1. Si2Se in P2/c, No. 13, element: Se: r2SCAN+rVV10 surface selenium vacancy formation energy 2.27 eV